compound & space group & functional & remark & net magnetisation per formula unit [μB] \\
\hline
monoclinic Nb5Rh4B6 & Cc & r2SCAN & - & 0.00 \\
Hf4NbCrN6 & Amm2 & r2SCAN & doubtful: two programs disagree under PBEsol; another spin order may be lower & 3.53 \\
rhombohedral CrSnO3 & R3 & RPBE+U & not the ground state & 0.01 \\
tetragonal Cs2AgAuCl6 & I4/mmm & r2SCAN & - & 0.00 \\
orthorhombic NbGaSi & Cmcm & r²SCAN+rVV10 & - & 0.00 \\
hexagonal YbHgSn & P63mc & r2SCAN & - & 0.00 \\
L10 FePt & P4/mmm & PBE & - & 3.27 \\
tetragonal ThPoO4 & P4/mmm & r2SCAN & - & 0.00 \\